tetragonal Co3BeSi4 (I-4m2) / DFT (PBEsol) / cell volume (32 atoms) 368.6 Å³ / volume per atom 11.52 Å³
Li2CrO2F (P-3m1) / r2SCAN+U / cell volume (Z = 2) 102.4 Å³